DFT results

RhAl$_3$ in C2/c
functional: r²SCAN+SOC
unit cell volume: 232.5 Å³
number of atoms in the cell: 16

GdSn in Pm-3m
functional: r²SCAN
unit cell volume (Z = 1): 55.04 Å³

PtCuTe2 in P4/mmm
functional: r²SCAN
unit cell volume (Z = 1): 83.95 Å³

YInSc$_5$N$_7$ in Cm
functional: PET-OMAD-S (machine-learned potential)
unit cell volume (28 atoms): 330.2 Å³
volume per atom: 11.79 Å³

KAs$_3$O$_6$ in P2$_1$
functional: HSEsol
unit cell volume (Z = 2): 380.6 Å³
volume per atom: 19.03 Å³

RuTaO4 in P2/c
functional: r²SCAN
unit cell volume (12 atoms): 133.7 Å³
volume per atom: 11.14 Å³

tetragonal diruthenium trisilicide
functional: r²SCAN
unit cell volume (20 atoms): 275.2 Å³
volume per atom: 13.76 Å³

La$_3$Sn$_7$ in Cmmm
functional: LDA
unit cell volume: 534.4 Å³
number of formula units Z: 2

CaV$_4$O$_8$ in Cm
functional: r²SCAN+U
unit cell volume (Z = 2): 290.9 Å³
volume per atom: 11.19 Å³

L12 Ag$_3$In
functional: WC
unit cell volume: 72.22 Å³
number of formula units Z: 1

HgVO$_3$ in P-1
functional: r²SCAN+rVV10
unit cell volume (Z = 2): 140.3 Å³
volume per atom: 14.03 Å³

Li$_3$S$_2$ in R-3
functional: r²SCAN
unit cell volume (hexagonal axes, 30 atoms): 506.7 Å³

LiAgCdAl$_2$S$_5$ in C222
functional: r²SCAN+rVV10
unit cell volume (Z = 4): 847.6 Å³

Zr$_2$TaC$_3$ in P-3m1
functional: r²SCAN
unit cell volume (Z = 1): 74.14 Å³

LiGaPo2 in I-42d
functional: r²SCAN
unit cell volume: 529.6 Å³
number of formula units Z: 4

NaInP$_2$Se$_3$S$_3$ in P1
functional: PET-OMat-S+D3(BJ) (machine-learned potential)
unit cell volume (10 atoms): 234.3 Å³
volume per atom: 23.43 Å³

δ-hafnium mononitride
functional: LDA
unit cell volume: 88.94 Å³
number of atoms in the cell: 8

Li$_2$ClBr in R-3m
functional: LDA
unit cell volume (hexagonal axes): 206.9 Å³
number of formula units Z: 3

copper(II) metasilicate in Ibam
functional: PBE
unit cell volume: 481.2 Å³
number of atoms in the cell: 40
volume per atom: 12.03 Å³

Na$_2$TaNbO$_6$ in P4/mmm
functional: SevenNet-0 (machine-learned potential)
unit cell volume: 127.6 Å³
number of formula units Z: 1

lanthanum diselenide in Pma2
functional: mBEEF
unit cell volume (12 atoms): 316.2 Å³
volume per atom: 26.35 Å³

TaSnS4 in Cmmm
functional: MACE-MPA-0 (machine-learned potential)
unit cell volume: 273.4 Å³
number of formula units Z: 2

RbScGaF$_7$ in Immm
functional: PBEsol
unit cell volume: 536.6 Å³
number of formula units Z: 4
volume per atom: 13.41 Å³

cubic aluminium antimonide
functional: r²SCAN+rVV10
unit cell volume (8 atoms): 233.5 Å³
volume per atom: 29.19 Å³